{"compound": "Cr₂LaBa₃O₈", "space_group": "Amm2", "method": "PBE+U", "remark": "another spin order may be lower", "magnetic moment [μB/formula unit]": 0.99}
{"compound": "Mg8MoCd7Sn16As32", "space_group": "P-4", "method": "r2SCAN+rVV10", "magnetic moment [μB/formula unit]": 0.00}
{"compound": "NiHg₄F₁₀", "space_group": "C2/m", "method": "r2SCAN+U", "magnetic moment [μB/formula unit]": 0.00}
{"compound": "Mn₄SeTe₃", "space_group": "P6̄m2", "method": "PBE", "magnetic moment [μB/formula unit]": 0.00}
{"compound": "ReNb₃Se₈", "space_group": "Cm", "method": "r2SCAN+D3(BJ)", "remark": "doubtful; other calculations of this phase find no net moment", "magnetic moment [μB/formula unit]": 1.58}
{"compound": "CsSb₂I₅Cl₂", "space_group": "Fmm2", "method": "r2SCAN+rVV10", "magnetic moment [μB/formula unit]": 0.00}
{"compound": "SiSeS", "space_group": "P21/c", "method": "r2SCAN", "magnetic moment [μB/formula unit]": 0.00}
{"compound": "VCoSc₂O₆", "space_group": "R3", "method": "HLE16", "remark": "another spin order may be lower", "magnetic moment [μB/formula unit]": 4.00}
{"compound": "Ga₃CuHf₂", "space_group": "Cm", "method": "vdW-DF-cx", "magnetic moment [μB/formula unit]": 0.00}
{"compound": "K2GaNbO5", "space_group": "P63/mmc", "method": "r2SCAN", "magnetic moment [μB/formula unit]": 0.00}
{"compound": "Pd₂SbTe", "space_group": "P6̄m2", "method": "r2SCAN+rVV10", "magnetic moment [μB/formula unit]": 0.00}
{"compound": "disodium cyanamide", "space_group": "I4/mmm", "method": "r2SCAN", "magnetic moment [μB/formula unit]": 0.00}
{"compound": "Ba3MgZn2O6", "space_group": "P3112", "method": "r2SCAN", "magnetic moment [μB/formula unit]": 0.00}
{"compound": "Ag2GaAlO4", "space_group": "P2/c", "method": "r2SCAN", "magnetic moment [μB/formula unit]": 0.00}
{"compound": "Zr₃ScC₂ON", "space_group": "Pm", "method": "r2SCAN", "magnetic moment [μB/formula unit]": 0.00}
{"compound": "Cs₂Se₂", "space_group": "Pbam", "method": "r2SCAN+rVV10", "magnetic moment [μB/formula unit]": 0.00}